Simulation summary

Compound, Symmetry, Method, Remark, Result, measured
Cl2Cu3O8PbV2, Ibam, r2SCAN, -, maximum magnetic moment on an individual atom 0.67 μB; magnetization 0.00 T; FM stabilisation energy against the most favourable competing order -11 meV per magnetic atom, -
CoAu2CrO4, P-3m1, r²SCAN+U, -, maximum magnetic moment on an individual atom 2.41 μB; magnetization 0.00 T; FM stabilisation energy against the most favourable competing order -10 meV per magnetic atom, -
Ni6Se2Sn, I4mm, r2SCAN, the magnetic order is undecided, maximum magnetic moment on an individual atom 0.18 μB; magnetization 0.01 T; abs(P(EF)) 22 %; FM stabilisation energy against the most favourable competing order 0.0 meV per magnetic atom, -
CoSSe, P213, r2SCAN, -, maximum magnetic moment on an individual atom 1.08 μB; magnetization 0.25 T; abs(P(EF)) 100 %; FM stabilisation energy against the most favourable competing order 84 meV per magnetic atom, -
gadolinium tungstate, C2/c, r²SCAN+U, the magnetic order is undecided, maximum magnetic moment on an individual atom 6.88 μB; magnetization 0.69 T; FM stabilisation energy against the most favourable competing order 0.0 meV per magnetic atom, -
B2Fe3Zn, C2/m, r2SCAN, the magnetic order is undecided, maximum magnetic moment on an individual atom 2.26 μB; magnetization 0.00 T; abs(P(EF)) 0.0 %; FM stabilisation energy against the most favourable competing order -3 meV per magnetic atom, -
MnHg, Pnma, PBE, -, maximum magnetic moment on an individual atom 3.82 μB; magnetization 0.00 T; abs(P(EF)) 0.0 %; FM stabilisation energy against the most favourable competing order -110 meV per magnetic atom, "MnHg (Pm-3m): ordered moment = 3.9 μB (for Mn, neutron diffraction)"
Ac2Mn3O9, P-3m1, r2SCAN, -, maximum magnetic moment on an individual atom 2.40 μB; magnetization 0.00 T; FM stabilisation energy against the most favourable competing order -96.7 meV per magnetic atom, -